DFT results

Task: estimate the optPBE-vdW result for ordered Ta0.75Nb0.25Ru (I4/mmm).
Answer: volume of the conventional unit cell 257.4 Å³, number of atoms in the cell 16 and volume per atom 16.09 Å³

Task: estimate the r²SCAN+rVV10 result for C16H13ClINO (P-1).
Answer: volume of the conventional unit cell 721.4 Å³, number of formula units Z 2 and volume per atom 10.93 Å³

Q: What does DFT-r2SCAN give for Ta2VN5 (Pnma)?
A: The volume of the conventional unit cell is 391.0 Å³ and the number of atoms in the cell is 32.

Task: estimate the DFT-r2SCAN result for As3Ba5O12S (P21/m).
Answer: volume of the conventional unit cell (Z = 2) 756.4 Å³

Q: What does PET-OMat-S (machine-learned potential) give for ZrNiAuSi2 (I-4m2)?
A: The volume of the conventional unit cell is 154.8 Å³ and the number of formula units Z is 2.

Q: What does DFT-PBE give for chalcopyrite As2MgSi?
A: The volume of the conventional unit cell is 384.5 Å³ and the number of atoms in the cell is 16.

Q: What does DFT-HSE06 give for Ti2MoSi2 (P4/mbm)?
A: The volume of the conventional unit cell is 145.7 Å³ and the number of formula units Z is 2.

Q: What does EAM (force field) give for AlCu (P42/mmc)?
A: The volume of the conventional unit cell is 116.3 Å³, the number of formula units Z is 4 and the volume per atom is 14.53 Å³.

Q: What does MS-B86bl give for BaHfN2 (P4/nmm)?
A: The volume of the conventional unit cell is 144.0 Å³ and the number of atoms in the cell is 8.

Task: estimate the DFT-PBEsol result for Au2CdLa (Fm-3m).
Answer: volume of the conventional unit cell (16 atoms) 357.0 Å³

Q: What does vdW-DF2 give for CdHg3Se3Te (R3m)?
A: The volume of the conventional unit cell (hexagonal axes, 24 atoms) is 836.7 Å³.

Task: estimate the DFT-r2SCAN result for Au8SiSn (P-42m).
Answer: volume of the conventional unit cell 197.1 Å³ and number of formula units Z 1

Task: estimate the DFT-r2SCAN result for Ti2W5 (R-3m).
Answer: volume of the conventional unit cell (hexagonal axes) 333.3 Å³ and number of atoms in the cell 21

Q: What does r²SCAN+rVV10 give for Rb4CuPdS4 (C2/m)?
A: The volume of the conventional unit cell (20 atoms) is 514.8 Å³.

Task: estimate the DFT-r2SCAN result for AgO2Sr (P4/mmm).
Answer: volume of the conventional unit cell 59.22 Å³, number of formula units Z 1 and volume per atom 14.81 Å³

Task: estimate the DFT-r2SCAN result for Cu3Fe4O12Sm (Im-3).
Answer: volume of the conventional unit cell 389.2 Å³, number of formula units Z 2 and volume per atom 9.730 Å³

Task: estimate the DFT-r2SCAN result for Ag2Al7LaY2 (R-3m).
Answer: volume of the conventional unit cell (hexagonal axes, 36 atoms) 717.5 Å³

Q: What does EAM (force field) give for sigma-AlTa2?
A: The volume of the conventional unit cell (Z = 10) is 544.3 Å³ and the volume per atom is 18.14 Å³.

Q: What does rigid-ion Morse (force field) give for O8SiSn3 (P2/m)?
A: The volume of the conventional unit cell is 132.3 Å³ and the number of formula units Z is 1.

Task: estimate the DFT-r2SCAN result for CCr2N4Ti2Zr (Imm2).
Answer: volume of the conventional unit cell 200.2 Å³ and number of formula units Z 2

Task: estimate the MACE-MPA-0+D3(BJ) (machine-learned potential) result for GeO7ScSiY (P1).
Answer: volume of the conventional unit cell 140.6 Å³ and number of atoms in the cell 11

Task: estimate the DFT-r2SCAN result for Cd2Li2Pd3Pt9 (Fmm2).
Answer: volume of the conventional unit cell 969.2 Å³ and number of formula units Z 4

Q: What does DFT-r2SCAN give for ScSnSr (P4/nmm)?
A: The volume of the conventional unit cell (Z = 2) is 189.6 Å³.

Task: estimate the DFT-r2SCAN result for YPd2ZnGa2 (P-3m1).
Answer: volume of the conventional unit cell (Z = 1) 105.5 Å³ and volume per atom 17.58 Å³

Task: estimate the DFT-PBEsol result for Al2CoCu2 (Imm2).
Answer: volume of the conventional unit cell (Z = 2) 123.1 Å³

Q: What does DFT-r2SCAN give for monazite-type CaO4S?
A: The volume of the conventional unit cell is 285.6 Å³, the number of formula units Z is 4 and the volume per atom is 11.90 Å³.

Q: What does DFT-PBE give for AlAs2Ga2P (I-4m2)?
A: The volume of the conventional unit cell (Z = 2) is 275.2 Å³ and the volume per atom is 22.93 Å³.

Q: What does r²SCAN+rVV10 give for HgTe2Y3 (Immm)?
A: The volume of the conventional unit cell (Z = 2) is 344.8 Å³ and the volume per atom is 28.73 Å³.

Q: What does r²SCAN+D3(BJ) give for BaO7Si2Zr (C2)?
A: The volume of the conventional unit cell is 294.2 Å³, the number of formula units Z is 2 and the volume per atom is 13.37 Å³.

Task: estimate the DFT-PBEsol result for C3Hf4 (R-3m).
Answer: volume of the conventional unit cell (hexagonal axes) 291.9 Å³ and number of formula units Z 3

Task: estimate the r²SCAN+rVV10 result for BiLa4SbTe2 (P2/m).
Answer: volume of the conventional unit cell (Z = 1) 277.5 Å³

Q: What does DFT-PBEsol give for NiPt3Te4 (Fmmm)?
A: The volume of the conventional unit cell is 810.3 Å³, the number of atoms in the cell is 32 and the volume per atom is 25.32 Å³.